crystal & space group & functional & remark & result \\
\hline
Co$_3$K$_3$GeO$_8$ & P-4, No. 81 & r2SCAN+U & - & cell volume (15 atoms) 238.8 Å³ \\
Pb$_4$SeTe$_3$ & Cmmm, No. 65 & DFT (LDA) & - & cell volume (16 atoms) 496.6 Å³ \\
HfCs$_2$I$_6$ & Fm-3m, No. 225 & DFT (LDA) & - & unit-cell volume (Z = 4) 1423 Å³; volume per atom 39.54 Å³ \\
Ga2SnTeSe2 & P3m1 & r2SCAN+rVV10 & - & volume of the unit cell 346.3 Å³; number of formula units Z 2 \\
Zr$_2$Ag & I4/mmm, No. 139 & DFT (PBE) & - & volume of the conventional unit cell 128.9 Å³; number of atoms in the cell 6; volume per atom 21.49 Å³ \\
WB$_2$ & P-6m2, No. 187 & DFT (r2SCAN) & - & conventional cell volume 83.43 Å³; number of formula units Z 3 \\
BaMn4O8 & R-3m & DFT (PBEsol) & - & unit-cell volume (hexagonal axes, Z = 3) 515.4 Å³ \\
SnSi$_3$Se$_8$ & C2, No. 5 & MACE-MPA-0 (machine-learned potential) & - & conventional cell volume 694.5 Å³; number of formula units Z 2 \\
AlLaBaO$_4$ & Imma, No. 74 & DFT (PBEsol) & - & unit cell volume (28 atoms) 435.8 Å³ \\
SmPd3B & Pm-3m & DFT (r2SCAN) & - & unit cell volume 82.13 Å³; number of atoms in the cell 5 \\
Ga$_3$AlP$_4$ & P-43m, No. 215 & GFN1-xTB (tight binding) & - & unit-cell volume 177.7 Å³; number of atoms in the cell 8 \\
Os$_2$ThSi$_2$ & I4/mmm, No. 139 & PET-OMat-S (machine-learned potential) & - & unit cell volume (10 atoms) 175.7 Å³; volume per atom 17.57 Å³ \\
L12 PtFe$_3$ & - & DFT (PBEsol) & - & unit cell volume (Z = 1) 49.30 Å³; volume per atom 12.32 Å³ \\
CuK$_2$Cl$_4$ & P4/mmm, No. 123 & r2SCAN+rVV10 & not the ground state & volume of the conventional unit cell (Z = 1) 197.3 Å³ \\
Ga2SeS & P2/m & DFT (LDA) & - & volume of the unit cell (8 atoms) 178.1 Å³; volume per atom 22.27 Å³ \\
Ga$_5$P$_2$As$_3$ & I-4m2, No. 119 & DFT (PBEsol) & - & volume of the conventional unit cell 432.1 Å³; number of formula units Z 2 \\
Ir$_4$NiFe$_5$ & P4/mmm, No. 123 & DFT (r2SCAN) & - & unit cell volume 130.0 Å³; number of formula units Z 1; volume per atom 13.00 Å³ \\
TaNbMoSi6 & P2 & AM05 & - & unit-cell volume 125.1 Å³; number of atoms in the cell 9; volume per atom 13.90 Å³ \\
VTiSbO$_6$ & Pca2$_1$, No. 29 & r2SCAN+U & - & unit-cell volume 385.9 Å³; number of formula units Z 4 \\
CoMnSr$_2$O$_6$ & P4/mmm, No. 123 & DFT (PBEsol) & - & cell volume V (10 atoms) 108.1 Å³; volume per atom 10.81 Å³ \\
SnCs$_2$BrI$_5$ & I4mm, No. 107 & DFT (LDA) & - & volume of the conventional unit cell 698.3 Å³; number of formula units Z 2 \\
Ti2GeSi2 & Immm & AM05 & - & cell volume V (10 atoms) 150.6 Å³ \\
Pd$_3$GeAs & Pmc2$_1$, No. 26 & DFT (r2SCAN) & - & volume of the conventional unit cell (Z = 2) 176.9 Å³ \\
Pb$_5$Hg$_2$S$_4$Se$_3$ & R3m, No. 160 & DFT (LDA) & - & unit cell volume (hexagonal axes) 1015 Å³; number of atoms in the cell 42; volume per atom 24.17 Å³ \\